Simulation summary

Q: What does AMSET without the carriers' screening of phonons (r²SCAN's bands fitted to HSE06's, with spin-orbit coupling) give for Cu2HgSiTe4 in I-4?
A: The AMSET hole drift mobility at T = 600 K is 63 cm2/V·s, the AMSET-calculated p-type power factor maximized over carrier concentration at 600 K is 22.7 μW/(cm K²), the Seebeck coefficient calculated with AMSET at 600 K and a hole concentration of 10¹⁹ cm⁻³ is 341 μV/K, the p-type zT_max at 600 K for an assumed κ_lat is 0.73, the hole drift mobility along the second-best axis at T = 600 K from AMSET is 61 cm2/V·s and the 1/τ_POP (holes, pure crystal, 600 K) is 55.7 per ps.